Calculations on Sc2Ti4O9 (space group Cc, no. 9) with r2SCAN+U yield a Sc root mean square displacement (1D RMSD) at 0 K of 0.040 Å, a Ti root mean square displacement (1D RMSD) at 0 K of 0.039 Å and an O root mean square displacement (1D RMSD) at 0 K of 0.054 Å. Calculations on TlCl2 (space group I41/a) with r2SCAN+rVV10 yield a Tl root mean square displacement (1D RMSD) at 0 K of 0.048 Å and a Cl root mean square displacement (1D RMSD) at 0 K of 0.074 Å. Calculations on Na2MnCl4 (space group Pbam, no. 55) with r2SCAN+U yield a Na root mean square displacement (1D RMSD) at 0 K of 0.078 Å, a Mn root mean square displacement (1D RMSD) at 0 K of 0.053 Å and a Cl root mean square displacement (1D RMSD) at 0 K of 0.061 Å. With r2SCAN+rVV10, we obtain for Na3SbSe3 (space group P213, no. 198) a Na root mean square displacement (1D RMSD) at 0 K of 0.078 Å, a Sb root mean square displacement (1D RMSD) at 0 K of 0.043 Å and a Se root mean square displacement (1D RMSD) at 0 K of 0.051 Å. Calculations on Al2(Se2O5)(SeO3)2 (space group Pc) with r2SCAN yield an Al root mean square displacement (1D RMSD) at 0 K of 0.045 Å, a Se root mean square displacement (1D RMSD) at 0 K of 0.038 Å and an O root mean square displacement (1D RMSD) at 0 K of 0.059 Å. With r2SCAN, we obtain for orthorhombic ZnGeN2 (space group Pna21, no. 33) a Zn root mean square displacement (1D RMSD) at 0 K of 0.040 Å, a Ge root mean square displacement (1D RMSD) at 0 K of 0.033 Å and a N root mean square displacement (1D RMSD) at 0 K of 0.049 Å. Calculations on SrSn2Cl6·5H2O (space group C2/c, no. 15) with r2SCAN+rVV10 yield a Sr root mean square displacement (1D RMSD) at 0 K of 0.047 Å, a Sn root mean square displacement (1D RMSD) at 0 K of 0.049 Å, an O root mean square displacement (1D RMSD) at 0 K of 0.077 Å, a H root mean square displacement (1D RMSD) at 0 K of 0.160 Å and a Cl root mean square displacement (1D RMSD) at 0 K of 0.067 Å. With r2SCAN, we obtain for MgCo6P4 (space group P-6m2, no. 187) a Mg root mean square displacement (1D RMSD) at 0 K of 0.056 Å, a Co root mean square displacement (1D RMSD) at 0 K of 0.038 Å and a P root mean square displacement (1D RMSD) at 0 K of 0.042 Å. With r2SCAN, we obtain for herderite (CaBe(PO4)F) a Ca root mean square displacement (1D RMSD) at 0 K of 0.048 Å, a Be root mean square displacement (1D RMSD) at 0 K of 0.058 Å, a P root mean square displacement (1D RMSD) at 0 K of 0.039 Å, an O root mean square displacement (1D RMSD) at 0 K of 0.056 Å and a F root mean square displacement (1D RMSD) at 0 K of 0.061 Å. Calculations on MgIn2SnO6 (space group R3, no. 146) with r2SCAN yield a Mg root mean square displacement (1D RMSD) at 0 K of 0.050 Å, an In root mean square displacement (1D RMSD) at 0 K of 0.032 Å, a Sn root mean square displacement (1D RMSD) at 0 K of 0.030 Å and an O root mean square displacement (1D RMSD) at 0 K of 0.053 Å. Calculations on ZnMnF6 (space group P-31c, no. 163) with r2SCAN+U yield a Zn root mean square displacement (1D RMSD) at 0 K of 0.043 Å, a Mn root mean square displacement (1D RMSD) at 0 K of 0.037 Å and a F root mean square displacement (1D RMSD) at 0 K of 0.061 Å. With r2SCAN, we obtain for aluminogermanate sodalite Na4Al3Ge3O12Br a Na root mean square displacement (1D RMSD) at 0 K of 0.069 Å, an Al root mean square displacement (1D RMSD) at 0 K of 0.045 Å, a Ge root mean square displacement (1D RMSD) at 0 K of 0.037 Å, an O root mean square displacement (1D RMSD) at 0 K of 0.061 Å and a Br root mean square displacement (1D RMSD) at 0 K of 0.058 Å. Calculations on PdPtTeO6 (space group P-31c, no. 163) with r2SCAN yield a Pd root mean square displacement (1D RMSD) at 0 K of 0.034 Å, a Pt root mean square displacement (1D RMSD) at 0 K of 0.025 Å, a Te root mean square displacement (1D RMSD) at 0 K of 0.028 Å and an O root mean square displacement (1D RMSD) at 0 K of 0.053 Å. With r2SCAN+U, we obtain for Sr2LaMoO6 (space group P21/c, no. 14) a Sr root mean square displacement (1D RMSD) at 0 K of 0.043 Å, a La root mean square displacement (1D RMSD) at 0 K of 0.034 Å, a Mo root mean square displacement (1D RMSD) at 0 K of 0.032 Å and an O root mean square displacement (1D RMSD) at 0 K of 0.063 Å. With r2SCAN, we obtain for chalcopyrite CuGaSe2 (space group I-42d) a Cu root mean square displacement (1D RMSD) at 0 K of 0.053 Å, a Ga root mean square displacement (1D RMSD) at 0 K of 0.044 Å and a Se root mean square displacement (1D RMSD) at 0 K of 0.041 Å. Calculations on Zr4Fe4Si7 (space group I4/mmm, no. 139) with r2SCAN yield a Zr root mean square displacement (1D RMSD) at 0 K of 0.033 Å, a Fe root mean square displacement (1D RMSD) at 0 K of 0.037 Å and a Si root mean square displacement (1D RMSD) at 0 K of 0.048 Å.